Compound; Symmetry; Method; Remark; Total magnetic moment [μB per formula unit]
half-Heusler LaAuPb; -; DFT-r2SCAN; -; 0.00
Na2Ag2ZnTe3; #186; DFT-r2SCAN; -; 0.00
europium(II) tungstate; #88; revPBE+D3; D3 may have made this false; 7.00
MnTe3; #11; DFT-HSE06; another spin order may be lower; 2.72
tetradymite-type Sb2Te2Se; #166; r2SCAN+rVV10; -; 0.00
LiCuO; #67; DFT-HSE06; -; 0.00
(H3O)KBeF4; #143; r2SCAN+rVV10; -; 0.00
Rb3LaBr6; R-3c; DFT-r2SCAN; -; 0.00
Na2Sr3Si5; Cmcm; DFT-PBE; -; 0.00
Ag2HgSnSe2S2; Pc; r2SCAN+rVV10; -; 0.00
SrCaMgSi2O7; #4; DFT-r2SCAN; -; 0.00
ZnBe4S5; #36; DFT-HSE06; -; 0.00
TaGe; #198; DFT-r2SCAN; -; 0.00
LiPdBe2; #225; DFT-r2SCAN; -; 0.00
Re14RuOs; #38; DFT-r2SCAN; -; 0.00
Cs4NaPu3O12; #87; r2SCAN+U; -; 5.0
Sb2AsSe2; C2/m; DFT-r2SCAN; -; 0.00
CoPd; #221; DFT-PBEsol; other calculations of this phase find no net moment; 2.26
K4U3TiO12; #139; r2SCAN+U; -; 0.00
strontium oxide; #205; DFT-r2SCAN; -; 0.00
iridium diselenide; #12; DFT-r2SCAN; -; 0.00
breyite (calcium metasilicate); -; r2SCAN+rVV10; -; 0.00
ScInTe3; Cmc21; optB86b-vdW; -; 0.00
Hf3TiTe2; #99; r2SCAN+D4; -; 0.00
LaCdCr3O7; #35; PBE+U; another spin order may be lower; 9.0
nickel(III) oxide; #148; DFT-HSE06; -; 0.00
FeCoPt5; #160; optPBE-vdW; another spin order may be lower; 6.36
CsB2F7; #2; r2SCAN0; -; 0.00
Ti2CoPd; P4/mmm; DFT-r2SCAN; -; 0.00
Fe5RhPt2; I4/mmm; DFT (LDA); another spin order may be lower; 12.68
CdZn3Te4; I-42m; DFT-r2SCAN; -; 0.00
CaPm2Al2O7; I4/mmm; DFT-r2SCAN; 4f moments left out; 0.00